Calculated properties

tetragonal Th5GeSb4 (I4/m, no. 87) by r2SCAN+rVV10 → unit cell volume 624.8 Å³, number of atoms in the cell 20, volume per atom 31.24 Å³